DFT results

Calculations on YAgAu6 [#12] with r²SCAN yield an average Bader charge of Y of 1.86 e, an average Bader charge of Ag of 0.28 e and an average Bader charge of Au of -0.36 e.

With r²SCAN, we obtain for HfZrNi2Cu2Al2 [#115] a plasma energy of 3.60 eV, a vF,rms of 4.29 ×10⁵ m/s, a ρ·λ of 16.8 ×10⁻¹⁶ Ω m², a lowest plasma frequency ωp of 3.60 eV, a maximum plasma frequency of 3.62 eV and a ρλ along the most favorable axis of 16.7 ×10⁻¹⁶ Ω m².

Calculations on Ti2MoN3 [#71] with r²SCAN yield an electronic DOS in a window of about ±0.2 eV centered on the Fermi energy of 0.416 states/eV per atom.

With r2SCAN shifted to the HSE06 gap, we obtain for Sr2BiScO6 [#148] a zero-frequency electronic refractive index of 2.01, a clamped-ion dielectric permittivity ε(∞) of 4.05, an optical constant n at 589 nm of 2.07, an optical birefringence (λ → ∞) of 0.027, a birefringence Δn at 589 nm of 0.026 and an Abbe number of 25.

With r²SCAN, we obtain for U2NpPuS4 [#2] a density of states at the Fermi level with spin-orbit coupling of 0.42 per eV per atom.

With r2SCAN+rVV10, we obtain for GeSbTe3 [P21/m] (at 0.5 GPa) a V/N of 29.8 Å3/atom.

With HSE, we obtain for Li3Ti3VO8 [#12] a magnitude of the largest V magnetic moment within atomic spheres of 2.04 μ_B and a magnitude of the largest Ti magnetic moment within atomic spheres of 0.55 μ_B.

With PBEsol+DMFT, we obtain for CoRuAg16 [#12] a largest lasting magnetic moment of any d shell in the paramagnetic regime of 1.883 μ_B and a largest instantaneous d-shell magnetic moment of 1.958 μ_B.